First-principles data

LiTbMgCd4 (I-4m2) by DFT-r2SCAN -> conventional cell volume 299.6 Å³, number of atoms in the cell 14, volume per atom 21.40 Å³
B2 WMo (Pm-3m) by DFT-PBE -> conventional cell volume (2 atoms) 31.94 Å³
B2 MnPd (Pm-3m) by DFT-HSE06 (remark: not the ground state) -> conventional cell volume 31.29 Å³, number of formula units Z 1, volume per atom 15.65 Å³
Cu3KTe2 (C2/m) by r2SCAN+rVV10 -> conventional cell volume 546.0 Å³, number of atoms in the cell 24
AsSe2 (C2) by r2SCAN+D3(BJ) -> conventional cell volume 637.0 Å³, number of atoms in the cell 24
Mg2Si (Fm-3m) by vdW-DF-cx -> conventional cell volume 261.0 Å³, number of formula units Z 4
Ti2NiN (Cmcm) by DFT-r2SCAN -> conventional cell volume 185.4 Å³, number of formula units Z 4
hexagonal FeSe by CHGNet 0.3.0 (machine-learned potential) -> conventional cell volume 63.96 Å³, number of formula units Z 2
Sn2NbSr3O9 (P-3m1) by DFT-HSE06 -> conventional cell volume 200.3 Å³, number of formula units Z 1
UNaRb2F8 (I-4m2) by r2SCAN+U -> conventional cell volume 419.0 Å³, number of atoms in the cell 24
Mo6HfS8 (R-3) by DFT-r2SCAN -> conventional cell volume (hexagonal axes) 781.2 Å³, number of formula units Z 3
PdCaBa3O6 (R-3c) by DFT-r2SCAN -> conventional cell volume (hexagonal axes, Z = 6) 1064 Å³, volume per atom 16.12 Å³